Crystal  Space group  Case  Theory  Surface ionization energy [eV]
(11-20) rhombohedral GaC3NH12 surface  R3m, No. 160  -  r2SCAN+rVV10  6.7
(0 1 0) monoclinic LaSO4Cl surface  P2_1/c, No. 14  top layer O (out of SO2), then Cl, SO (out of SO2), O, O, La, La, O, O and SO2, from the bulk band edges  DFT-HSE06  9.5